{"compound": "orthorhombic HfSnSeS2", "space_group": "No. 62", "method": "DFT-r2SCAN", "magnetic moment [μB per formula unit]": 0.00}
{"compound": "hexagonal RaNbO3", "space_group": "No. 194", "method": "DFT-HSE06", "magnetic moment [μB per formula unit]": 0.00}
{"compound": "monoclinic boron phosphate", "space_group": "No. 13", "method": "DFT-r2SCAN", "magnetic moment [μB per formula unit]": 0.00}
{"compound": "Eu3Fe5O12", "space_group": "Ia-3d", "method": "B3LYP", "magnetic moment [μB per formula unit]": 13.0}
{"compound": "rhombohedral GeAs2Te4", "space_group": "No. 166", "method": "r2SCAN+D4", "magnetic moment [μB per formula unit]": 0.00}
{"compound": "orthorhombic Zr2FeRh", "space_group": "No. 65", "method": "DFT-r2SCAN", "remark": "another spin order may be lower", "magnetic moment [μB per formula unit]": 0.94}
{"compound": "tetragonal neodymium cuprate", "space_group": "No. 139", "method": "DFT-r2SCAN", "remark": "other calculations of this phase find no net moment", "magnetic moment [μB per formula unit]": 5.79}
{"compound": "trigonal RhCo5Ni4", "space_group": "No. 156", "method": "MS-PBEl", "remark": "another spin order may be lower", "magnetic moment [μB per formula unit]": 12.37}
{"compound": "orthorhombic TbMoSi", "space_group": "No. 59", "method": "DFT-r2SCAN", "remark": "4f moments left out; the magnetic order is undecided", "magnetic moment [μB per formula unit]": 0.50}
{"compound": "LiMnI4", "space_group": "P2/m", "method": "r2SCAN+rVV10", "magnetic moment [μB per formula unit]": 4.00}
{"compound": "orthorhombic MgMnV4O8", "space_group": "No. 44", "method": "PBE+U", "remark": "another spin order may be lower", "magnetic moment [μB per formula unit]": 5.00}
{"compound": "MnFeGaO4", "space_group": "Imma", "method": "r2SCAN+U", "magnetic moment [μB per formula unit]": 0.00}
{"compound": "monoclinic Y5NpN6", "space_group": "No. 12", "method": "DFT-r2SCAN", "magnetic moment [μB per formula unit]": 0.00}
{"compound": "orthorhombic Mo2InGaO8", "space_group": "No. 44", "method": "DFT-PBEsol", "remark": "another spin order may be lower", "magnetic moment [μB per formula unit]": 1.82}
{"compound": "monoclinic CsC8P", "space_group": "No. 12", "method": "r2SCAN+rVV10", "magnetic moment [μB per formula unit]": 0.00}
{"compound": "triclinic Na8Sr3MgNi4F24", "space_group": "No. 1", "method": "DFT-r2SCAN", "remark": "the magnetic order is undecided", "magnetic moment [μB per formula unit]": 4.0}
{"compound": "cubic LiMoO3", "space_group": "No. 204", "method": "DFT-r2SCAN", "magnetic moment [μB per formula unit]": 0.00}
{"compound": "TmCd3", "space_group": "Pm-3m", "method": "WC", "remark": "another spin order may be lower", "magnetic moment [μB per formula unit]": 1.24}
{"compound": "YScSeS", "space_group": "R3m", "method": "DFT-PBE", "magnetic moment [μB per formula unit]": 0.00}
{"compound": "monoclinic RbPb", "space_group": "No. 15", "method": "DFT-r2SCAN", "magnetic moment [μB per formula unit]": 0.00}
{"compound": "orthorhombic Nd2GaSe", "space_group": "No. 63", "method": "r2SCAN+rVV10", "remark": "4f moments left out", "magnetic moment [μB per formula unit]": 0.00}
{"compound": "NiBe2", "space_group": "Fddd", "method": "DFT-PBE", "magnetic moment [μB per formula unit]": 0.00}
{"compound": "hexagonal KMnZn3F9", "space_group": "No. 188", "method": "DFT-r2SCAN", "remark": "another spin order may be lower", "magnetic moment [μB per formula unit]": 5.00}
{"compound": "cubic Lu3GeB", "space_group": "No. 221", "method": "DFT-r2SCAN", "magnetic moment [μB per formula unit]": 0.00}
{"compound": "NpCoSi2", "space_group": "Cmcm", "method": "DFT-r2SCAN", "magnetic moment [μB per formula unit]": 0.00}
{"compound": "VCo", "space_group": "Pm-3m", "method": "optB86b-vdW", "magnetic moment [μB per formula unit]": 1.83}
{"compound": "rhombohedral Mg2ScAlO5", "space_group": "No. 160", "method": "DFT-r2SCAN", "magnetic moment [μB per formula unit]": 0.00}
{"compound": "monoclinic Ca2Ge3Te5", "space_group": "No. 8", "method": "DFT-r2SCAN", "magnetic moment [μB per formula unit]": 0.00}
{"compound": "trigonal NiTiTeO6", "space_group": "No. 149", "method": "DFT-HSE06", "magnetic moment [μB per formula unit]": 0.00}
{"compound": "monoclinic Mg2Sn9O13", "space_group": "No. 12", "method": "DFT-r2SCAN", "magnetic moment [μB per formula unit]": 0.00}
{"compound": "tetragonal Fe6IrPtAl8", "space_group": "No. 139", "method": "TPSS", "remark": "doubtful; another spin order may be lower", "magnetic moment [μB per formula unit]": 2.56}
{"compound": "Sn16SeS31", "space_group": "R3m", "method": "r2SCANh", "magnetic moment [μB per formula unit]": 0.00}